formula  space group  functional  wire grid polarizer contrast ratio at 193 nm [dB]  wire-grid polarizer transmittance at 193 nm [%]
HO2PY2  Cmcm  Meep, on r2SCAN+D4 with the gap of HSE06  38.4  27
CGeMn3  Pm-3m  Meep, on r2SCAN  19.2  30
MoN4Sr3  C2/c  Meep, on r2SCAN with the gap of HSE06  42.1  27
Al2InP3  Imm2  Meep, on r2SCAN with the gap of HSE06  23.6  38
Ba3CaSi8  R32  Meep, on r2SCAN with the gap of HSE06  12.6  29